Simulation summary

1. Li2MgHfSe4 [P2/m]: r²SCAN with spin–orbit coupling valence split off energy 0.44 eV, valence spin splitting 0.00 meV, valence spin splitting coefficient α 0.00 eV Å, conduction spin splitting 0.00 meV, conduction spin splitting coefficient α 0.00 eV Å
2. CuGaSiSe4 [I-4]: r²SCAN with spin–orbit coupling valence split off energy 0.15 eV, valence spin splitting 0.00 meV, valence spin splitting coefficient α 0.12 eV Å, conduction spin splitting 0.00 meV
3. FrLiCdSe2 [I-4m2]: r²SCAN with spin–orbit coupling valence split off energy 0.46 eV, valence spin splitting 0.00 meV, conduction spin splitting 0.00 meV
4. ordered Cd0.5Zn0.5Se [P3m1]: r²SCAN with spin–orbit coupling valence split off energy 0.35 eV, valence spin splitting 0.00 meV, conduction spin splitting 0.00 meV
5. cubic Na3SbSe4 [I-43m]: r²SCAN with spin–orbit coupling valence split off energy 0.22 eV, valence spin splitting 0.00 meV, conduction spin splitting 0.00 meV